First-principles data

Crystal  Symmetry  Case  Theory  Result
MgZn2TeO6  C2/c  T = 300 K  DFT-r2SCAN  cubic anharmonicity of the forces at classical thermal amplitudes as a percentage of the harmonic term 15; percent 4-phonon contribution to τ⁻¹ of heat-carrying phonons 4; coherence contribution to lattice thermal conductivity in percent 3
K3Lu(PO4)2 (potassium lutetium double phosphate)  P2_1/m  T = 300 K  DFT-r2SCAN  cubic anharmonicity of the forces at classical thermal amplitudes as a percentage of the harmonic term 14
CaSnI4  C2/m  T = 300 K  r²SCAN+rVV10  cubic anharmonicity of the forces at classical thermal amplitudes as a percentage of the harmonic term 28; percent 4-phonon contribution to τ⁻¹ of heat-carrying phonons 16; coherence contribution to lattice thermal conductivity in percent 6
MnSn(PO4)2  P2_1/m  T = 600 K  r²SCAN+U  cubic anharmonicity of the forces at classical thermal amplitudes as a percentage of the harmonic term 18; percent 4-phonon contribution to τ⁻¹ of heat-carrying phonons 17; coherence contribution to lattice thermal conductivity in percent 15